DFT results

With HSE06@PBE, we obtain for HZO [#115] (biaxially strained by +2.4% in the (001) plane, cell otherwise fixed) a calculated band gap of 5.89 eV.